YVO2(SeO3)2 (Aem2, orthorhombic), (110)-oriented surface, O termination above O and O
functional: DFT (r2SCAN)
specific surface energy: 0.70 J m⁻²

Li3W2O7 (Cmc21, orthorhombic), (100)-oriented surface
functional: r²SCAN+rVV10
specific surface energy: 0.76 J m⁻²

Ba4Mg3Ag (P4/mmm, tetragonal), (110)-oriented surface, 11.9 Å thick film
functional: DFT-PBEsol
specific surface energy: 0.46 J m⁻²

TlBa6Zr6SbO21 (R-3, rhombohedral), (21-31)-oriented surface
functional: DFT (r2SCAN)
specific surface energy: 1.13 J m⁻²

MgCd2ZnSe4 (I-4), (102) surface
functional: r²SCAN+rVV10
specific surface energy: 0.53 J m⁻²

CsIr2As2 (I4/mmm, tetragonal), (001)-oriented surface
functional: r²SCAN+rVV10
specific surface energy: 0.48 J m⁻²

CuGePTe (R3m, rhombohedral), (10-14)-oriented surface
functional: RPBE
specific surface energy: 0.21 J m⁻²

Mn4(SeO3)3(TeO3) (Pm, monoclinic), (110)-oriented surface
functional: r²SCAN+U
specific surface energy: 0.47 J m⁻²

CaIn2Ir4Sn4 (I-42m, tetragonal), (001)-oriented surface, 4.8 Å thick film
functional: SevenNet-l3i5 (machine-learned potential)
specific surface energy: 0.76 J m⁻²

MgSnGe2O6 (C2/c, monoclinic), (001)-oriented surface, 10.7 Å thick film
functional: DFT (LDA)
remark: doubtful: it includes the strain energy of another functional's geometry
specific surface energy: 0.87 J m⁻²

ordered MgTe0.8Se0.2 (P3m1, trigonal), (11-21)-oriented surface
functional: r²SCAN+rVV10
specific surface energy: 0.49 J m⁻²

Zr2Ni2Cu (Immm, orthorhombic), (101)-oriented surface, spin polarization neglected
functional: DFT (r2SCAN)
specific surface energy: 1.99 J m⁻²

V8Cr (I4/mmm, tetragonal), (310)-oriented surface
functional: DFT (r2SCAN)
specific surface energy: 2.61 J m⁻²

AgCO3 (Cmcm), (100) surface
functional: DFT (r2SCAN)
specific surface energy: 0.11 J m⁻²

Co(VO)2(PO4)2 (P21/c, monoclinic), (10-1)-oriented surface, V termination above 2 O
functional: r²SCAN+U
specific surface energy: 1.18 J m⁻²

BaS2O7 (P-1), (101) surface, ending in O over O
functional: DFT (r2SCAN)
specific surface energy: 0.17 J m⁻²